Simulation summary

With r2SCAN+rVV10 shifted to the HSE06 gap, we obtain for K2HgPo (space group Fm-3m, cubic) a direct absorption at 589 nm of 0.68 per μm and an efficiency of an ideal solar cell 0.5 μm thick by direct absorption of 19.0 %.

Calculations on CaBi(BO3)2 (space group R-3, rhombohedral) with r2SCAN shifted to the HSE06 gap yield a direct absorption at 589 nm of 0.00 per μm.

With r2SCAN shifted to the HSE06 gap, we obtain for B2 CsAu a direct absorption at 589 nm of 4.1 per μm and an efficiency of an ideal solar cell 0.5 μm thick by direct absorption of 14.3 %.

With r2SCAN shifted to the HSE06 gap, we obtain for Rb2Ge2O3 (space group I213) a direct absorption at 589 nm of 0.00 per μm and an efficiency of an ideal solar cell 0.5 μm thick by direct absorption of 10.6 %.